{"formula": "YGaO₃", "sg": "P6₃cm", "xc": "a learned potential, quasi-harmonic to first order, at constant pressure, on a structure that the potential relaxed and DFT didn't", "heat capacity at constant pressure at 300 K by a learned potential [J/(mol K)]": 97.5}
{"formula": "LiLaMg₂", "sg": "F-43m", "xc": "a learned potential, quasi-harmonic to first order, at constant pressure, on a structure that the potential relaxed and DFT didn't", "heat capacity at constant pressure at 300 K by a learned potential [J/(mol K)]": 95.6}
{"formula": "spinel Ni₂GeO₄", "xc": "a learned potential, quasi-harmonic to first order, at constant pressure, without any electrons' part, on a structure that the potential relaxed and DFT didn't", "heat capacity at constant pressure at 300 K by a learned potential [J/(mol K)]": 128.8}
{"formula": "Al₄B₆O₁₅", "sg": "R3", "xc": "a learned potential, quasi-harmonic to first order, at constant pressure, without any electrons' part, on a structure that the potential relaxed and DFT didn't", "heat capacity at constant pressure at 300 K by a learned potential [J/(mol K)]": 335}
{"formula": "PON", "sg": "I-43m", "xc": "a learned potential, quasi-harmonic to first order, at constant pressure, without any electrons' part, on a structure that the potential relaxed and DFT didn't", "heat capacity at constant pressure at 300 K by a learned potential [J/(mol K)]": 40.8}
{"formula": "Hf4Al3", "sg": "P6/mmm", "xc": "a learned potential, quasi-harmonic to first order, at constant pressure, without any electrons' part, on a structure that the potential relaxed and DFT didn't", "heat capacity at constant pressure at 300 K by a learned potential [J/(mol K)]": 163.8}
{"formula": "OsSi2", "sg": "Cmce", "xc": "a learned potential, quasi-harmonic to first order, at constant pressure, without any electrons' part, on a structure that the potential relaxed and DFT didn't", "heat capacity at constant pressure at 300 K by a learned potential [J/(mol K)]": 63.0}
{"formula": "beta-Ge₃N₄", "sg": "P6₃/m", "xc": "a learned potential, quasi-harmonic to first order, at constant pressure, on a structure that the potential relaxed and DFT didn't", "heat capacity at constant pressure at 300 K by a learned potential [J/(mol K)]": 113.4}
{"formula": "Mg(BF₄)F", "sg": "C2/c", "xc": "a learned potential, quasi-harmonic to first order, at constant pressure, without any electrons' part, on a structure that the potential relaxed and DFT didn't", "heat capacity at constant pressure at 300 K by a learned potential [J/(mol K)]": 123.9}
{"formula": "ScZrRu₂", "sg": "Fm-3m", "xc": "a learned potential, quasi-harmonic to first order, at constant pressure, without any electrons' part, on a structure that the potential relaxed and DFT didn't", "heat capacity at constant pressure at 300 K by a learned potential [J/(mol K)]": 93.6}
{"formula": "Fe₃B₂", "sg": "P4/mbm", "xc": "a learned potential, quasi-harmonic to first order, at constant pressure, without any electrons' part, on a structure that the potential relaxed and DFT didn't", "heat capacity at constant pressure at 300 K by a learned potential [J/(mol K)]": 98.0}
{"formula": "CuZn₂GaTe₄", "sg": "I-42m", "xc": "a learned potential, quasi-harmonic to first order, at constant pressure, without any electrons' part, on a structure that the potential relaxed and DFT didn't", "heat capacity at constant pressure at 300 K by a learned potential [J/(mol K)]": 192.8}
{"formula": "MgB2S4", "sg": "Imma", "xc": "a learned potential, quasi-harmonic to first order, at constant pressure, without any electrons' part, on a structure that the potential relaxed and DFT didn't", "heat capacity at constant pressure at 300 K by a learned potential [J/(mol K)]": 130.9}
{"formula": "SiO2", "sg": "P3121", "xc": "a learned potential, quasi-harmonic to first order, at constant pressure, on a structure that the potential relaxed and DFT didn't", "heat capacity at constant pressure at 300 K by a learned potential [J/(mol K)]": 43.8, "observed": "SiO2 (quartz, P3121): heat capacity 44.7 J/(mol K) (single crystal, 300 K)"}
{"formula": "CeReCo", "sg": "Imma", "xc": "a learned potential, quasi-harmonic to first order, at constant pressure, without any electrons' part, on a structure that the potential relaxed and DFT didn't", "heat capacity at constant pressure at 300 K by a learned potential [J/(mol K)]": 72.9}
{"formula": "zircon (ZrSiO₄)", "xc": "a learned potential, quasi-harmonic to first order, at constant pressure, on a structure that the potential relaxed and DFT didn't", "heat capacity at constant pressure at 300 K by a learned potential [J/(mol K)]": 98.4, "observed": "heat capacity 101 J/(mol K) (zircon, 294 to 324 K)"}
{"formula": "Ba₂ZnO₃", "sg": "C2/c", "xc": "a learned potential, quasi-harmonic to first order, at constant pressure, without any electrons' part, on a structure that the potential relaxed and DFT didn't", "heat capacity at constant pressure at 300 K by a learned potential [J/(mol K)]": 133.8}
{"formula": "Zn₂VO₄", "sg": "Imma", "xc": "a learned potential, quasi-harmonic to first order, at constant pressure, without any electrons' part, on a structure that the potential relaxed and DFT didn't", "heat capacity at constant pressure at 300 K by a learned potential [J/(mol K)]": 137.2}
{"formula": "MgReN₃", "sg": "Cc", "xc": "a learned potential, quasi-harmonic to first order, at constant pressure, without any electrons' part, on a structure that the potential relaxed and DFT didn't", "heat capacity at constant pressure at 300 K by a learned potential [J/(mol K)]": 88.5}
{"formula": "Zr₆PdAs₂", "sg": "P-62m", "xc": "a learned potential, quasi-harmonic to first order, at constant pressure, without any electrons' part, on a structure that the potential relaxed and DFT didn't", "heat capacity at constant pressure at 300 K by a learned potential [J/(mol K)]": 215.1}
{"formula": "LaScO₃", "sg": "Pnma", "xc": "a learned potential, quasi-harmonic to first order, at constant pressure, without any electrons' part, on a structure that the potential relaxed and DFT didn't", "heat capacity at constant pressure at 300 K by a learned potential [J/(mol K)]": 101.0}
{"formula": "Al₂Si₂O₇", "sg": "C2/c", "xc": "a learned potential, quasi-harmonic to first order, at constant pressure, on a structure that the potential relaxed and DFT didn't", "heat capacity at constant pressure at 300 K by a learned potential [J/(mol K)]": 165}
{"formula": "AgZn2GaSe4", "sg": "I-42m", "xc": "a learned potential, quasi-harmonic to first order, at constant pressure, without any electrons' part, on a structure that the potential relaxed and DFT didn't", "heat capacity at constant pressure at 300 K by a learned potential [J/(mol K)]": 190.4}
{"formula": "Sc₄As₃Se", "sg": "Cmmm", "xc": "a learned potential, quasi-harmonic to first order, at constant pressure, without any electrons' part, on a structure that the potential relaxed and DFT didn't", "heat capacity at constant pressure at 300 K by a learned potential [J/(mol K)]": 188.0}
{"formula": "Y2WN4", "sg": "Pnma", "xc": "a learned potential, quasi-harmonic to first order, at constant pressure, without any electrons' part, on a structure that the potential relaxed and DFT didn't", "heat capacity at constant pressure at 300 K by a learned potential [J/(mol K)]": 131.6}
{"formula": "Al6WO12", "sg": "R-3", "xc": "a learned potential, quasi-harmonic to first order, at constant pressure, without any electrons' part, on a structure that the potential relaxed and DFT didn't", "heat capacity at constant pressure at 300 K by a learned potential [J/(mol K)]": 310}
{"formula": "Mg₂GaSbN₄", "sg": "Pc", "xc": "a learned potential, quasi-harmonic to first order, at constant pressure, without any electrons' part, on a structure that the potential relaxed and DFT didn't", "heat capacity at constant pressure at 300 K by a learned potential [J/(mol K)]": 142.4}
{"formula": "corundum-type Ti₂O₃", "xc": "a learned potential, quasi-harmonic to first order, at constant pressure, without any electrons' part, on a structure that the potential relaxed and DFT didn't", "heat capacity at constant pressure at 300 K by a learned potential [J/(mol K)]": 93.5, "observed": "heat capacity 97.4 J/(mol K) (298 K)"}
{"formula": "ZnCr2O4", "sg": "Fd-3m", "xc": "a learned potential, quasi-harmonic to first order, at constant pressure, on a structure that the potential relaxed and DFT didn't", "heat capacity at constant pressure at 300 K by a learned potential [J/(mol K)]": 126.7, "observed": "heat capacity 143.36 J/(mol K) (298 K)"}
{"formula": "Li5Zn2Ni3In5O15", "sg": "Imm2", "xc": "a learned potential, quasi-harmonic to first order, at constant pressure, without any electrons' part, on a structure that the potential relaxed and DFT didn't", "heat capacity at constant pressure at 300 K by a learned potential [J/(mol K)]": 615}
{"formula": "YBO₃", "sg": "R-3c", "xc": "a learned potential, quasi-harmonic to first order, at constant pressure, without any electrons' part, on a structure that the potential relaxed and DFT didn't", "heat capacity at constant pressure at 300 K by a learned potential [J/(mol K)]": 81.0}
{"formula": "GaAl₂V₃O₁₂", "sg": "C2", "xc": "a learned potential, quasi-harmonic to first order, at constant pressure, on a structure that the potential relaxed and DFT didn't", "heat capacity at constant pressure at 300 K by a learned potential [J/(mol K)]": 310}